DFT results

- cubic Dy2O3, nitrogen at the oxygen position (N_O): r²SCAN with HSE06 band edges number of unpaired electrons (q = +3) 2, number of unpaired electrons (q = +2) 1, number of unpaired electrons (q = +1) 0.00, number of unpaired electrons (q = 0) 1, number of unpaired electrons (q = -1) 0.00
- C16H24AgKN4O12 (space group I4/m, #87): r²SCAN+rVV10 bulk modulus 20 GPa
- Zr4RuN4 (space group I4/m, #87): PET-OMAD-S (machine-learned potential) V/N 12.4 Å^3/atom
- NbVAu2 (space group P4/mmm, #123), +1.5% biaxial strain in the (110) plane, other dimensions held: GGA-PBEsol (remark: without LO-TO splitting) highest-frequency Γ mode without LO–TO splitting 200 cm^-1
- SrPd(PO4)2 (space group C2/c), at 600 K: r2SCAN meta-GGA phonon frequency at which cumulative κ_lat reaches 50% of the total 62 cm^-1, phonon frequency at which cumulative κ_lat reaches 90% of the total 456 cm^-1
- pyrite-type FeF2: GGA-PBEsol a-axis length 5.077 Å
- UTcC2 (space group Pnma, #62), (100) slab, terminated by UTc over C: r2SCAN meta-GGA direction-averaged surface stress (tensile positive) 0.4 N/m
- ScMg3TiSb4 (space group Pm, #6): r²SCAN+rVV10 crystal density 4.83 g/cm3, energy relative to the most stable decomposition products 109 meV per atom, crystal binding energy relative to isolated atoms 3.41 eV atom⁻¹, D(EF) 0.20 per eV per atom
- amorphous Si73Al27 oxynitride with 21% N: r²SCAN+rVV10 (remark: a learned potential made the glass) ε∞ 2.69, static relative permittivity 5.80
- 3R-MoS2 (space group R3m, #160): r²SCAN and r²SCAN+rVV10 max. EO coefficient rij 1.47 pm/V, (n³r)_max 21.2 pm/V, highest n³r normalized by the relative permittivity in the field direction 3.56 pm/V
- Li2P2Se6 (space group C2/m, #12): HSE06 hybrid DFT calculated lowest direct bandgap 2.14 eV, calculated Eg (with SOC) 1.95 eV
- RbNaZn2P2 (space group P-3m1, #164), carbon at the phosphorus position (C_P), in the growth that favours it most: r²SCAN with HSE06 band edges energy of formation for net charge +1 with the electron chemical potential at the VBM 3.51 eV, energy of formation for net charge 0 with the electron chemical potential at the VBM 3.08 eV, energy of formation for net charge -1 with the electron chemical potential at the VBM 3.47 eV